Computed values

compound	symmetry	functional	unit cell volume (9 atoms) [Å³]
Nb2ScZn6	P6/mmm, no. 191	TM	138.9